First-principles data

NiCoSe4 in P21/c, double counting: fixed, kelvin: 600
functional: PBEsol+DMFT at 600 K with a fixed double counting
proportion of states on the magnetic ions at the poorer edge of the DMFT band gap, defined as 0 if the gap is absent or set by a broad band: 0.0 %
electronic heat capacity coefficient by DMFT: 22.2 mJ/(mol K²)

Ti6HCl12 in R-3, double counting: following, kelvin: 600
functional: PBEsol+DMFT at 600 K
proportion of states on the magnetic ions at the poorer edge of the DMFT band gap, defined as 0 if the gap is absent or set by a broad band: 0.0 %
electronic heat capacity coefficient by DMFT: 87 mJ/(mol K²)